First-principles data

| compound | space group | functional | result | experiment |
|---|---|---|---|---|
| orthorhombic AlMo2Nb | Cmmm, No. 65 | DFT-r2SCAN | G-modulus 96 GPa; Young's modulus (Y) 249 GPa | - |
| monoclinic Se | Cc, No. 9 | r²SCAN+rVV10 | G-modulus 2.9 GPa; Young's modulus (Y) 7.7 GPa; Poisson's ratio ν 0.34; theoretical density 3.78 g cm⁻³; hydrostatic bulk modulus 7.5 GPa; universal anisotropy 6.1 | Se (amorphous): shear modulus = 3.76 GPa (ultrasonic sound velocity), Young's modulus = 10.21 GPa (derived from measured elastic constants), Poisson's ratio = 0.33; Se (phase not stated): density = 4.79 g/cm³ (one of several solid forms), bulk modulus = 9.1 GPa (298 K, isothermal) |